DFT results

We ran HSE on the (101) surface of Ag2GaAlTe4 (I-4) (ending in Ag over Te, Ag, Te and Ga, from the bulk band edges) and found that its surface electron affinity is 3.7 eV.